With PBEsol, we obtain for CaBeSe2 in Cm a lowest optical phonon at the zone centre (negative if imaginary) of 57.03 cm⁻¹, a mean electronic relative permittivity of 5.915, a mean linear thermal expansion coefficient at 300 K of 10.68 10⁻⁶/K, a mean Grüneisen parameter at 300 K of 0.851, a heat capacity at constant pressure at 300 K of 89.92 J/(mol K) and an entropy at 298.15 K of 127.92 J/(mol K).
Calculations on La3Co8 in Im-3m with a learned potential, quasi-harmonic to first order, at constant pressure, without any electrons' part, on a structure that the potential relaxed and DFT didn't yield a heat capacity at constant pressure at 300 K by a learned potential of 268 J/(mol K).